Simulation summary

When hexagonal Ni2Si (P-62m) is calculated with r2SCAN, harmonic, the edge wavenumber ratio ν_high/ν_low for the first gap in the r2SCAN lattice vibration spectrum (1 in the absence of a gap) is 1.06, the r2SCAN ZPE is 45.1 meV/atom and the vibrational contribution to the entropy at 298 K using the r²SCAN functional is 75.0 J/(mol K).

We ran r2SCAN, harmonic on Y3Zr2N4 (C2/m) and found that its edge wavenumber ratio ν_high/ν_low for the first gap in the r2SCAN lattice vibration spectrum (1 in the absence of a gap) is 1.23, its r2SCAN ZPE is 54.5 meV/atom and its vibrational contribution to the entropy at 298 K using the r²SCAN functional is 193.5 J/(mol K).

When monoclinic Ta4Zr4N11 (C2/m) is calculated with r2SCAN, harmonic, the edge wavenumber ratio ν_high/ν_low for the first gap in the r2SCAN lattice vibration spectrum (1 in the absence of a gap) is 1.06, the r2SCAN ZPE is 71.3 meV/atom and the vibrational contribution to the entropy at 298 K using the r²SCAN functional is 348 J/(mol K).

When Zn2Be8PoTe9 (Pm) is calculated with r2SCAN+rVV10, harmonic, the edge wavenumber ratio ν_high/ν_low for the first gap in the r2SCAN lattice vibration spectrum (1 in the absence of a gap) is 1.2, the r2SCAN ZPE is 45.3 meV/atom and the vibrational contribution to the entropy at 298 K using the r²SCAN functional is 596 J/(mol K).